First-principles data

| Formula | Symmetry | Functional | Result |
|---|---|---|---|
| Pa2BeB10 | I4/mmm | r2SCAN | maximum phonon frequency ω_max at the Gamma point (no NAC) 1284 1/cm; lowest optic-mode frequency ω_opt,min 80 1/cm; rms vibrational wavenumber 640 1/cm |
| InGa3As4 | P-43m | r2SCAN | maximum phonon frequency ω_max at the Gamma point (no NAC) 251 1/cm |
| YIr2P | I41/amd | r2SCAN | maximum phonon frequency ω_max at the Gamma point (no NAC) 508 1/cm; lowest optic-mode frequency ω_opt,min 39 1/cm; frequency of Y vibrating in phase with its periodic images 132.3 1/cm |